Simulation summary

PET-OMat (a learned potential that was trained on PBE), at its own relaxed structure and not DFT's gives the Fe-Co-Ga compound Fe2CoGa (F-43m, #216) a volume of the conventional unit cell of 185.1 Å³, a number of atoms in the cell of 16 and a volume per atom of 11.57 Å³. DFT (r2SCAN) predicts that Pa3Cr2Si3 (protactinium chromium silicide) (Cmcm, #63) has a volume of the conventional unit cell of 607.7 Å³ and a number of formula units Z of 4. r2SCAN+D3(BJ) predicts that 1T-HfSe2 (P-3m1, #164) has a volume of the conventional unit cell of 75.25 Å³, a number of atoms in the cell of 3 and a volume per atom of 25.08 Å³. SevenNet-0 (machine-learned potential) predicts that Mg5ZnO6 (P-6m2) has a volume of the conventional unit cell of 137.1 Å³ and a number of formula units Z of 1. SevenNet-l3i5+D3(BJ) (machine-learned potential) gives YTaN2O (P4mm) a volume of the conventional unit cell of 72.05 Å³ and a number of formula units Z of 1. N12 predicts that GaB4As5 (Cm, #8) has a volume of the conventional unit cell (20 atoms) of 299.1 Å³. r2SCANh gives Ba2PdSe (R-3m) a volume of the conventional unit cell (hexagonal axes, Z = 3) of 429.7 Å³ and a volume per atom of 35.81 Å³. r2SCAN+rVV10 gives Bi2ZnO6 (bismuth zinc oxide) (P-31m, #162) a volume of the conventional unit cell (Z = 1) of 113.4 Å³. r2SCAN+SOC gives Ti3HfCN3 (P4mm, #99) a volume of the conventional unit cell (Z = 1) of 82.37 Å³. DFT (r2SCAN) gives the Y-Co compound YCo3 (R-3m, #166) a volume of the conventional unit cell (hexagonal axes, Z = 9) of 528.8 Å³. r2SCAN+rVV10 predicts that LaNiAl4Ge2 (lanthanum nickel aluminum germanide) (R-3m, #166) has a volume of the conventional unit cell (hexagonal axes, Z = 3) of 464.2 Å³. DFT-PBEsol gives Lu2InGaO6 (lutetium indium gallium oxide) (P-6m2, #187) a volume of the conventional unit cell of 129.0 Å³ and a number of formula units Z of 1. PET-OMAD-S (machine-learned potential) gives CaC2-type SrC2 a volume of the conventional unit cell (Z = 2) of 110.6 Å³. MACE-MPA-0 (machine-learned potential) gives Zn3P2 (zinc phosphide) (Ia-3, #206) a volume of the conventional unit cell of 1513 Å³, a number of formula units Z of 16 and a volume per atom of 18.91 Å³. DFT (r2SCAN) predicts that LaHfTaO6 (lanthanum hafnium tantalum oxide) (Pmc2_1, #26) has a volume of the conventional unit cell of 482.0 Å³ and a number of atoms in the cell of 36. hybrid DFT (HSE06) predicts that La8Al2Sb2Se3S (C2/m, #12) has a volume of the conventional unit cell of 982.5 Å³ and a number of atoms in the cell of 32. DFT-PBE predicts that Ga2AlSb3 (gallium aluminum antimonide) (I-4m2, #119) has a volume of the conventional unit cell (12 atoms) of 361.3 Å³. r2SCAN+rVV10 predicts that AcCoBr (actinium cobalt bromide) (P-3m1, #164) has a volume of the conventional unit cell (Z = 2) of 172.7 Å³ and a volume per atom of 28.79 Å³. PET-OMAD-S (machine-learned potential) gives the Ag-In-Sn compound Ag6InSn (P4/mmm, #123) a volume of the conventional unit cell (8 atoms) of 144.0 Å³. DFT (r2SCAN) gives SnSi3Ge4 (Cm, #8) a volume of the conventional unit cell of 369.0 Å³, a number of formula units Z of 2 and a volume per atom of 23.06 Å³. r2SCAN+rVV10 gives Fr2AgI5 (francium silver iodide) (Fmmm, #69) a volume of the conventional unit cell (Z = 4) of 1516 Å³ and a volume per atom of 47.36 Å³. DFT (r2SCAN) gives Mg4PdIn2 (Cmmm) a volume of the conventional unit cell (14 atoms) of 297.8 Å³ and a volume per atom of 21.27 Å³. r2SCAN+rVV10 gives C13H20BrNO2 (P-1) a volume of the conventional unit cell of 667.5 Å³ and a number of atoms in the cell of 74. DFT (r2SCAN) gives the Sc-Ni-Ga-Al compound ScNi4Ga2Al (R-3m, #166) a volume of the conventional unit cell (hexagonal axes, Z = 3) of 304.1 Å³. DFT-PBEsol predicts that Sc2ZnGa (Fm-3m) has a volume of the conventional unit cell (16 atoms) of 287.8 Å³ and a volume per atom of 17.99 Å³. PET-MAD-S 1.6 (machine-learned potential) predicts that CaMgC3 (Pmn21) has a volume of the conventional unit cell of 146.3 Å³ and a number of atoms in the cell of 10. DFT (r2SCAN) predicts that GdRh5H4 (Cccm) has a volume of the conventional unit cell of 449.2 Å³, a number of formula units Z of 4 and a volume per atom of 11.23 Å³. BLYP predicts that CaMgCdS3 (P-62m) has a volume of the conventional unit cell (12 atoms) of 293.8 Å³. optPBE-vdW gives the Mo-Ir-Ni compound Mo2IrNi (I4/mmm, #139) a volume of the conventional unit cell of 114.3 Å³ and a number of atoms in the cell of 8. MACE-MPA-0+D3(BJ) (machine-learned potential) predicts that ScInGa2O6 (scandium indium gallium oxide) (R3, #146) has a volume of the conventional unit cell (hexagonal axes) of 329.4 Å³, a number of formula units Z of 3 and a volume per atom of 10.98 Å³. r2SCAN+SOC predicts that the V-Ag compound V3Ag2 (Fmmm, #69) has a volume of the conventional unit cell of 297.6 Å³, a number of formula units Z of 4 and a volume per atom of 14.88 Å³. DFT (r2SCAN) predicts that Ni3Zn2Si (P-3m1) has a volume of the conventional unit cell of 67.74 Å³ and a number of formula units Z of 1.